Simulation summary

At the r2SCAN+rVV10 level, SrSnSe2 (strontium tin selenide) in No. 8 shows an energy above hull of 18 meV/atom, a cohesive energy of 4.12 eV/atom, a density of 5.14 g/cm³ and a formation energy with spin-orbit coupling of -1.409 eV/atom.